Calculated properties

compound  symmetry  method  remark  energy of mixing from ScNbGe and ScNbSn in the P4/nmm structure [meV/atom]
Sc₂Nb₂SnGe (scandium niobium tin germanide)  Imma  HISS+SOC  doubtful: the cell and its end members may not have kept one structure  25.97